AFQMC on cohesion (with the RPA's size correction) run on KCuH2 (I-42d) finished: AFQMC atomization energy per atom = 2.42 eV/atom, correlation fraction of the cohesive energy (E_coh^corr/E_coh) = 44 %
AFQMC on cohesion (with the RPA's size correction) run on CsCl-type SrTe (Pm-3m) finished: AFQMC atomization energy per atom = 3.76 eV/atom, correlation fraction of the cohesive energy (E_coh^corr/E_coh) = 34 %; vs measured: SrTe (Fm-3m): cohesive energy = 660 kJ/mol (heats of formation)
AFQMC on cohesion (with the RPA's size correction) run on InGaN2 (I-42d) finished: AFQMC atomization energy per atom = 4.17 eV/atom, correlation fraction of the cohesive energy (E_coh^corr/E_coh) = 52 %
AFQMC on cohesion (with the RPA's size correction) run on CaCN2 (Pnnm) finished: AFQMC atomization energy per atom = 5.70 eV/atom, correlation fraction of the cohesive energy (E_coh^corr/E_coh) = 37 %